Simulation summary

Within PET-OMAD-S (machine-learned potential), Li$_{2}$RhIn (space group #216) is found to have a lowest Γ-point phonon frequency excluding acoustic modes (imaginary reported as negative) of 164.1 1/cm, a linear CTE α$_{avg}$ (300 K) of 14.52 10⁻⁶/K, a Grüneisen coefficient at a temperature of 300 K of 1.403, a C$_{p}$ at room temperature of 90.36 J/(mol K) and a S(298.15 K) of 116.48 J/(mol K).
Co2ZrSi2 (space group I4/mmm) (at 15 GPa) was studied in DFT (PBEsol), where its lowest Γ-point phonon frequency excluding acoustic modes (imaginary reported as negative) equals 200.6 1/cm, its linear CTE α$_{avg}$ (300 K) equals 5.303 10⁻⁶/K, its Grüneisen coefficient at a temperature of 300 K equals 1.497, its C$_{p}$ at room temperature equals 104.55 J/(mol K) and its S(298.15 K) equals 102.80 J/(mol K).